crystal	space group	method	remark	mean Fermi velocity [10⁵ m/s]
cubic Hf2RuRh	Fm-3m, No. 225	r2SCAN	doubtful	4.331